First-principles data

GaTa₅B₂ [I4/mcm, tetragonal], (102) facet
functional: r²SCAN
E_surf: 2.94 J/m²

Zr3C2O [C2/m], (001) surface, ending in half a plane of CO2 over 3 Zr
functional: r²SCAN
E_surf: 2.24 J/m²

B₃S₃Cl₃ [P6₃/m, hexagonal], (101̄0) facet
functional: r2SCAN+rVV10
E_surf: 0.10 J/m²

Mn₂FeC₆N₆ [P3̄1m, trigonal], (112̄0) facet, outermost layer N (out of C₂N), subsurface half a layer of C, 2 N, 2 C (out of C₂N) and Mn₂Fe
functional: r²SCAN
E_surf: 0.69 J/m²